DFT results

| crystal | symmetry | functional | result |
|---|---|---|---|
| Hf$_3$V$_2$Se$_9$Te | No. 156 | r²SCAN+rVV10 | unit cell volume (Z = 1) 359.8 Å³; volume per atom 23.99 Å³ |
| BaTa$_2$O$_6$ (barium metatantalate) | No. 123 | TM | unit cell volume (9 atoms) 128.2 Å³ |